Simulation summary

At the r²SCAN+DMFT at 600 K level, VTi2O4 (C222_1) (double counting: following, bands: r2scan, kelvin: 600) shows a relative DMFT spectral weight of the magnetic ions at the poorer gap edge (taken as 0 for no gap or a gap set by a wide band) of 0.00 %. According to DFT-r2SCAN, SrScGa2 (P4/mmm) has an imaginary part of the interband dielectric function at 0.5 eV of 31, an imaginary part of the interband dielectric function at 0.75 eV of 15, an imaginary part of the interband dielectric function at 1 eV of 14, an imaginary part of the interband dielectric function at 1.25 eV of 19, an imaginary part of the interband dielectric function at 1.5 eV of 26 and an imaginary part of the interband dielectric function at 2 eV of 21. At the DFT-r2SCAN level, Sn2Au4La3 (C2/m) shows an elastic stiffness constant C11 of 123 GPa, an elastic stiffness constant C12 of 69.7 GPa, an elastic stiffness constant C13 of 46.8 GPa, an elastic stiffness constant C22 of 153 GPa, an elastic stiffness constant C23 of 67.5 GPa and an elastic stiffness constant C33 of 110 GPa. At the DFT-r2SCAN level, AlAgZr (Cmcm) shows a bare Drude plasma energy of 2.84 eV, a minimum Drude plasma frequency over polarization directions of 1.95 eV, a lowest plasmon energy of 13.31 eV, a solar-weighted absorptance of an optically thick sample of 43 %, a T_vis of a 10 nm film of 18 % and a hyperbolic spectral bandwidth Δ(ħω) of 0.00 eV. At the RPA@PBEsol level, CoFe5 (P2/m) (remark: doubtful: it includes the strain energy of another functional's geometry) shows a heat of formation of 0.0 eV/atom. At the r²SCAN+U level, Co2SrSbF8 (P-1) (remark: has imaginary modes) shows a min. phonon freq. (imag. as negative) of -218 cm⁻¹. According to r²SCAN+rVV10, cubic Y2Ti2O7(110) on top of monoclinic Cu2SiS3(010) has a W_sep of 0.990 J/m2, a minimum distance across the interface d_min of 1.62 Å and a dipole potential step across the interface of -1.80 eV. According to DFT-r2SCAN, ZnPt2Mn (P4/mmm) has an abs(CQ) for Zn of 3.37 MHz and a maximum zinc nuclear quadrupole resonance (NQR) frequency of 1.01 MHz. At the r²SCAN+rVV10 level, glassy Hf25.3Y12.4O48.6N13.7 (remark: a learned potential made the glass) shows an average Z*(Hf) of 4.71 e, an average Z*(N) of -3.14 e, an average Z*(O) of -2.56 e and an average Z*(Y) of 3.94 e. At the DFT-r2SCAN level, Ca2Rh3Bi (R-3m) shows a Ca 3d PDOS at EF (states/eV/Ca atom) of 0.14, a Rh 4d PDOS at EF (states/eV/Rh atom) of 0.68, a Bi 6s PDOS at EF (states/eV/Bi atom) of 0.020 and a Bi 6p PDOS at EF (states/eV/Bi atom) of 0.33. At the DFT-r2SCAN level, Ag2H2P2O7 (Fddd) shows a bandgap pressure coefficient αP of -19.9 meV/GPa, a calculated change in band gap per unit volumetric strain of 1.48 eV, a calculated aV (lowest direct gap) of 1.48 eV and a bulk modulus of 74.2 GPa. At the r²SCAN with HSE06 band edges level, N on Al's site in AlN (P42/mnm) shows a number of unpaired electrons per defect of charge -4 of 0.00.